Computed values

r2SCAN+U run on CuMg14FeO16 (P4/mmm) finished: field gradient Vzz (Cu) = 17.1 ×10²¹ V/m², field gradient's asymmetry (Cu) = 0.00, quadrupole coupling size (Cu) = 91.2 MHz, highest NQR line (Cu) = 45.6 MHz, field gradient Vzz (Fe) = 13.3 ×10²¹ V/m², field gradient's asymmetry (Fe) = 0.06
r2SCAN+rVV10 run on AuCl (P42/ncm) finished: field gradient Vzz (Cl) = -19.0 ×10²¹ V/m², field gradient's asymmetry (Cl) = 0.40, quadrupole coupling size (Cl) = 37.5 MHz, highest NQR line (Cl) = 19.2 MHz
r2SCAN meta-GGA run on CaPtAl9 (P63/mmc) finished: field gradient Vzz (Ca) = -0.95 ×10²¹ V/m², field gradient's asymmetry (Ca) = 0.00, quadrupole coupling size (Ca) = 0.940 MHz, highest NQR line (Ca) = 0.201 MHz
r2SCAN+rVV10 run on Ba3Ag2As4 (C2/m) finished: field gradient Vzz (Ag) = 16.6 ×10²¹ V/m², field gradient's asymmetry (Ag) = 0.59
r2SCAN+rVV10 run on SbNH3F6 (C2/c) finished: field gradient Vzz (N) = 8.55 ×10²¹ V/m², field gradient's asymmetry (N) = 0.02, quadrupole coupling size (N) = 4.23 MHz, highest NQR line (N) = 3.19 MHz
r2SCAN meta-GGA run on Hf2CoP (P21/m) finished: field gradient Vzz (Co) = -2.36 ×10²¹ V/m², field gradient's asymmetry (Co) = 0.66, quadrupole coupling size (Co) = 24.0 MHz, highest NQR line (Co) = 4.91 MHz, field gradient Vzz (P) = 0.54 ×10²¹ V/m², field gradient's asymmetry (P) = 0.08
r2SCAN meta-GGA run on PdAg3 (I4/mmm) finished: field gradient Vzz (Pd) = 0.62 ×10²¹ V/m², field gradient's asymmetry (Pd) = 0.00, quadrupole coupling size (Pd) = 9.84 MHz, highest NQR line (Pd) = 2.95 MHz
r2SCAN+U run on Cs2PuO2Br4 (P21/c) finished: field gradient Vzz (Cs) = 1.83 ×10²¹ V/m², field gradient's asymmetry (Cs) = 0.72, quadrupole coupling size (Cs) = 0.151 MHz, highest NQR line (Cs) = 0.031 MHz, field gradient Vzz (O) = 2.83 ×10²¹ V/m², field gradient's asymmetry (O) = 0.15
r2SCAN+U run on Ti2VO2(PO4)2 (P21/c) finished: field gradient Vzz (Ti) = -5.26 ×10²¹ V/m², field gradient's asymmetry (Ti) = 0.32, quadrupole coupling size (Ti) = 31.4 MHz, highest NQR line (Ti) = 6.66 MHz, field gradient Vzz (V) = -1.59 ×10²¹ V/m², field gradient's asymmetry (V) = 0.48
r2SCAN+rVV10 run on In2SiTe (I-42d) finished: field gradient Vzz (In) = -25.3 ×10²¹ V/m², field gradient's asymmetry (In) = 0.46, quadrupole coupling size (In) = 473 MHz, highest NQR line (In) = 77.4 MHz, field gradient Vzz (Si) = -0.174 ×10²¹ V/m², field gradient's asymmetry (Si) = 0.00
r2SCAN meta-GGA run on ZnInGa2 (P4/mmm) finished: field gradient Vzz (Zn) = -0.34 ×10²¹ V/m², field gradient's asymmetry (Zn) = 0.00, quadrupole coupling size (Zn) = 0.996 MHz, highest NQR line (Zn) = 0.299 MHz, field gradient Vzz (In) = 5.52 ×10²¹ V/m², field gradient's asymmetry (In) = 0.00
r2SCAN meta-GGA run on FrLiCdO2 (C2/m) finished: field gradient Vzz (Cd) = 12.7 ×10²¹ V/m², field gradient's asymmetry (Cd) = 0.14